DFT results

r²SCAN+SOC predicts that cuprostibite (Cu₂Sb) has a unit cell volume (Z = 2) of 96.93 Å³ and a volume per atom of 16.16 Å³.
PET-OMat-S (machine-learned potential) gives Cu₂InSn (space group Cmmm) (remark: doubtful: it relaxed to a cell whose proportions differ from the given one's by over 8%) a unit cell volume (Z = 2) of 146.5 Å³ and a volume per atom of 18.31 Å³.
DFT-PBEsol predicts that KLi₂LaCl₆ (space group R3) has a unit cell volume (hexagonal axes) of 727.7 Å³ and a number of atoms in the cell of 30.
DFT-HSE06 gives Sr₄Zr₃O₁₀ (space group I4/mmm) a unit cell volume of 499.6 Å³, a number of formula units Z of 2 and a volume per atom of 14.69 Å³.
DFT-r2SCAN gives CaY₂S₃ (space group C2/m) a unit cell volume of 517.2 Å³ and a number of atoms in the cell of 24.
SevenNet-l3i5 (machine-learned potential) predicts that BaCaZr2O6 (space group P4/mmm) has a unit cell volume of 149.1 Å³ and a number of formula units Z of 1.
DFT-r2SCAN predicts that Pd₃In₂ (space group P6₃/mmc) has a unit cell volume (20 atoms) of 372.6 Å³.
vdW-DF3-opt2 predicts that In₄NP₃ (space group P3m1) has a unit cell volume (8 atoms) of 186.0 Å³.
r²SCAN+D4 predicts that Rb₂CuVS₄ (space group Fddd) has a unit cell volume of 1683 Å³ and a number of formula units Z of 8.
DFT-r2SCAN predicts that NaAuS₂ (space group P-42₁m) has a unit cell volume of 178.2 Å³, a number of formula units Z of 2 and a volume per atom of 22.28 Å³.
HSE06+D3 gives PtS2O8 (space group C2/m) a unit cell volume (22 atoms) of 296.7 Å³.
DFT-PBEsol predicts that Mn₃Co₂Ni₇ (space group P2/m) has a unit cell volume of 127.5 Å³ and a number of atoms in the cell of 12.
DFT-PBE gives ZrTa₂NbN₄ (space group P3m1) a unit cell volume (8 atoms) of 109.1 Å³ and a volume per atom of 13.64 Å³.
LAK predicts that Sc₂LuAlO₆ (space group P-6m2) has a unit cell volume of 123.0 Å³ and a number of atoms in the cell of 10.
DFT (LDA) predicts that ordered Ga₀.₅Al₀.₅N (space group P3m1) has a unit cell volume of 42.42 Å³ and a number of atoms in the cell of 4.
MACE-MPA-0 (machine-learned potential) gives Co₂AlSi (space group Fm-3m) a unit cell volume (Z = 4) of 173.4 Å³.
DFT-PBEsol predicts that In₂Al₄N₃Sb₃ (space group P3m1) has a unit cell volume of 244.3 Å³ and a number of atoms in the cell of 12.
DFT-r2SCAN predicts that CaLaIr2 (space group Fm-3m) has a unit cell volume of 340.2 Å³ and a number of formula units Z of 4.
DFT-r2SCAN gives Sb2Te3 (space group R-3c) a unit cell volume (hexagonal axes) of 1088 Å³, a number of atoms in the cell of 30 and a volume per atom of 36.27 Å³.
r²SCANh predicts that Cd3Zn3(BO3)4 (space group R3) has a unit cell volume (hexagonal axes) of 753.1 Å³ and a number of formula units Z of 3.
DFT-PBE predicts that Hf2PtZn (space group P4mm) has a unit cell volume of 73.37 Å³ and a number of formula units Z of 1.
optB88-vdW gives Zn₂AsBr (space group R3m) a unit cell volume (hexagonal axes) of 314.7 Å³ and a number of formula units Z of 3.
PET-OMat-S+D3(BJ) (machine-learned potential) predicts that AgGaTeS (space group I2₁2₁2₁) has a unit cell volume (16 atoms) of 404.5 Å³.
DFT-r2SCAN gives NbNiSn (space group P6₃mc) a unit cell volume of 101.2 Å³ and a number of formula units Z of 2.
r²SCAN+rVV10 gives Ca₂MgSn₃Te₆ (space group C2/m) a unit cell volume (24 atoms) of 753.1 Å³.
BEEF-vdW gives KNiGaF6 (space group P312) a unit cell volume (9 atoms) of 142.6 Å³ and a volume per atom of 15.84 Å³.
PET-OMat-S+D3(BJ) (machine-learned potential) gives K4AgAuSb2 (space group C2/m) a unit cell volume (Z = 2) of 520.4 Å³.
DFT-r2SCAN gives RbBrF₂ (space group P6₃/mmc) a unit cell volume of 216.1 Å³ and a number of atoms in the cell of 8.
DFT-r2SCAN gives GeSi₂O₆ (space group Fdd2) a unit cell volume of 1084 Å³, a number of atoms in the cell of 72 and a volume per atom of 15.05 Å³.
DFT-PBE predicts that GeSi9 (space group R3m) has a unit cell volume (hexagonal axes, 30 atoms) of 622.2 Å³.
DFT-r2SCAN predicts that YbYIr4 (space group F-43m) has a unit cell volume of 425.0 Å³ and a number of formula units Z of 4.
DFT-r2SCAN predicts that NaAgGe (space group Pnma) has a unit cell volume (12 atoms) of 247.7 Å³ and a volume per atom of 20.64 Å³.